DFT results

tetragonal Ir₄FeLa₂P₃ [P-4m2] by r²SCAN -> per-atom electron population of the occupied La(5d) states 2.4, barycentre of the filled part of the La 5d band referenced to the Fermi energy -3.31 eV, per-atom electron population of the occupied La(4f) states 0.2, barycentre of the filled part of the La 4f band referenced to the Fermi energy -2.35 eV, per-atom electron population of the occupied Fe(3d) states 6.6, barycentre of the filled part of the Fe 3d band referenced to the Fermi energy -3.33 eV
orthorhombic AuRb₄O [Cmcm] by r2SCAN+rVV10 -> Au 5d PDOS at E_F (states/eV/Au atom) 0.002, O 2p PDOS at E_F (states/eV/O atom) 0.057